Computed values

TiRh3 (space group Pm-3m), ε = +3% along [111], all other strain components zero by HSE03 => lowest ω_opt(Γ) (< 0 if imaginary) 136.4 cm⁻¹
GaBAs2 (space group P3m1), +2.4% biaxial strain in the (0001) plane by SCAN => volume per atom 18.7 Å³/atom
Tl2Ca2USe6 (space group C2/m) by r²SCAN+rVV10 => electric field gradient (EFG) V_zz at thallium nuclei -4.93 ×10²¹ V/m², η_Q(Tl) 0.19, electric field gradient (EFG) V_zz at calcium nuclei 0.68 ×10²¹ V/m², η_Q(Ca) 0.08, Ca quadrupolar coupling magnitude 0.672 MHz, highest pure quadrupole resonance frequency of calcium 0.144 MHz
Pb2SnCl8 (space group C2/m) by r²SCAN+rVV10 => E above hull 32 meV per atom, cohesive energy per atom 3.14 eV atom⁻¹, crystallographic density D_x 4.44 g/cm3, spin-orbit-corrected formation energy per atom -1.244 eV atom⁻¹
TlBrF (space group Pm), (20-1) slab by r²SCAN+rVV10 => E_surf 0.19 J m⁻²
Ti4W (space group I4/m) by GAM => enthalpy of formation 0.11 eV atom⁻¹
CaCo3As8O16 (space group P-4b2) by r²SCAN+U => volume per atom 14.9 Å³/atom
RaCr2(P2O7)2 (space group P-1) by r²SCAN+U shifted to the HSE06 gap => refractive index n (λ → ∞) 1.67, ε_inf 2.79, refractive index at a wavelength of 589 nm 1.69, birefringence Δn at long wavelengths 0.031, Δn at 589 nm 0.033, Abbe number V_d 54